r2SCAN meta-GGA run on ZnRhZr(001) (No. 63), top layer a half-occupied layer of Zn, then ZrRh finished: WF = 4.11 eV